At the PBE+U level, SrLaFe4O7 (C2) shows a net moment of 0.00 μB/formula unit. According to r²SCAN+rVV10, In3Se4 (R-3m) has a net moment of 0.00 μB/formula unit. According to r²SCAN+rVV10, thorium oxycarbonate (ThO(CO3)) (Pmm2) has a net moment of 0.00 μB/formula unit. At the DFT (r2SCAN) level, KTmS2 (R-3m) (remark: other calculations of this phase find no net moment) shows a net moment of 2.0 μB/formula unit. At the DFT (r2SCAN) level, Li2YCu2Si2 (P63mc) shows a net moment of 0.00 μB/formula unit. At the DFT (r2SCAN) level, BaZn2O3 (Cmc21) shows a net moment of 0.00 μB/formula unit. According to r²SCAN+rVV10, CuHgInTe3 (Cc) has a net moment of 0.00 μB/formula unit. At the r²SCAN+SOC level, YCo2SiP (I4mm) shows a net moment of 1.31 μB/formula unit.